Computed values

formula & symmetry & functional & remark & result \\
\hline
NbAsSe2 & R-3m & r2SCAN & - & volume of the unit cell (hexagonal axes) 578.9 Å³; number of atoms in the cell 24 \\
monoclinic Ca$_3$Zn$_2$CdS$_3$Se$_3$ & Cm & PBEsol & - & volume of the conventional unit cell 612.4 Å³; number of atoms in the cell 24; volume per atom 25.52 Å³ \\
CePd2Ga2 & P4/nmm, no. 129 & PBEsol & - & cell volume V (10 atoms) 184.3 Å³ \\
tetragonal Fe$_3$Ni & P4/mmm & MS0 & - & conventional cell volume (4 atoms) 45.68 Å³ \\
trigonal Pb$_6$O & P$\bar{3}$1c & PBE & - & cell volume V 405.2 Å³; number of formula units Z 2; volume per atom 28.94 Å³ \\
cubic Ti$_6$PdSn & Pm$\bar{3}$ & r2SCAN & - & cell volume (Z = 1) 135.1 Å³; volume per atom 16.88 Å³ \\
tetragonal Ag$_2$AuIn & P4/mmm & PBEsol & - & cell volume 71.15 Å³; number of formula units Z 1 \\
trigonal CaYAu$_2$Ge$_2$ & P$\bar{3}$m1 & SG4 & - & unit cell volume (6 atoms) 125.0 Å³ \\
tetragonal Dy$_2$Pd$_2$Pb & P4/mbm & r2SCAN & - & unit cell volume (Z = 2) 221.5 Å³ \\
CuAu-I ordered InGaAs2 & P-4m2 & r2SCAN & - & volume of the conventional unit cell (4 atoms) 102.1 Å³; volume per atom 25.53 Å³ \\
hexagonal lithium indium oxide & P6$_3$/mmc & vdW-DF-C09 & - & unit cell volume (8 atoms) 111.1 Å³; volume per atom 13.89 Å³ \\
AlB11C3N10 & Aem2 & r2SCAN & - & unit cell volume (Z = 4) 1110 Å³; volume per atom 11.10 Å³ \\
tetragonal CsCdAs & P4/nmm & HSE06 & - & unit cell volume (Z = 2) 194.4 Å³ \\
HZO & Pc & PBEsol & - & unit cell volume (12 atoms) 133.2 Å³; volume per atom 11.10 Å³ \\
orthorhombic CdZn$_4$S$_4$Se & Imm2 & PBEsol & - & cell volume V 416.9 Å³; number of formula units Z 2 \\
cubic Sr$_2$MnReO$_6$ & Fm$\bar{3}$m & PBEsol & doubtful & unit cell volume (40 atoms) 471.5 Å³ \\